Simulation summary

Q: What does DFT (r2SCAN) give for CaLaMg2Au4 (No. 166)?
A: The absolute value of the nuclear quadrupole coupling constant of lanthanum is 34.8 MHz, the highest zero-field quadrupole resonance frequency of the La nuclei is 7.45 MHz, the electric field gradient Vzz at Mg is 2.33 ×10²¹ V/m², the ηQ(Mg) is 0.00, the absolute value of the nuclear quadrupole coupling constant of magnesium is 11.2 MHz and the highest zero-field quadrupole resonance frequency of the Mg nuclei is 3.36 MHz.

Task: estimate the r2SCAN+rVV10 result for KIn2I3 (No. 139).
Answer: electric field gradient Vzz at K 0.111 ×10²¹ V/m², ηQ(K) 0.00, absolute value of the nuclear quadrupole coupling constant of potassium 0.162 MHz, highest zero-field quadrupole resonance frequency of the K nuclei 0.081 MHz, electric field gradient Vzz at In 0.56 ×10²¹ V/m² and ηQ(In) 0.00

Task: estimate the DFT (r2SCAN) result for L12 ScIr3.
Answer: avg. on-site spring constant k of Sc 157 N/m and avg. on-site spring constant k of Ir 179 N/m

Q: What does HSE06 with spin–orbit coupling give for electrons in leiteite ZnAs2O4?
A: The maximum power factor divided by relaxation time at 300 K is 13 ×10¹⁰ W/(m K² s), the maximum power factor divided by relaxation time at 600 K is 29 ×10¹⁰ W/(m K² s) and the maximum power factor divided by relaxation time at 900 K is 48 ×10¹⁰ W/(m K² s).

Q: What does r2SCAN+rVV10 give for the S_{P} defect (site 2 of 4) in Ga3Al4P4As3 (No. 160) (substituted fraction x = 1/12)?
A: The calculated maximum gap around the Fermi energy is 1.114 eV and the calculated highest occupied to lowest unoccupied eigenvalue gap is 0.000 eV.

Task: estimate the DFT (r2SCAN) result for CaLa2H8 (Immm).
Answer: calculated smallest direct band-gap energy Eg,dir 2.51 eV

Q: What does DFT (PBEsol) give for Sc6Ru5Sn(0 0 1) (No. 71) (20.3-Å-thick slab)?
A: The D(E) averaged from about 0.2 eV below to about 0.2 eV above EF is 0.660 states/eV per atom.

Q: What does DFT (PBEsol) give for BeMg2SSe2 (No. 44)?
A: The V/N is 21.6 Å3/atom.